DFT results

| formula | space group | theory | result |
|---|---|---|---|
| MgNb3O8 | Cm | PBEsol+U | highest thickness-shear piezoelectric coupling K² 1.8 %; maximum effective transverse piezoelectric coefficient e_31,f 0.90 C/m2; highest figure of merit for piezoelectric energy harvesting 1.9 GPa |
| LaPd2Al | R-3m | HISS | wavenumber of the lowest-lying optical phonon at the Brillouin zone centre (negative if imaginary) 88.11 cm⁻¹ |
| CrNa2F4 | P21/c | r2SCAN+U and HSE06 | ε(0) 6 |
| CaLuCuSeS2 | Cmcm | r2SCAN meta-GGA | energy above the ground-state hull 17 meV atom⁻¹; E_coh per atom 4.92 eV atom⁻¹; ρ 5.51 g/cc |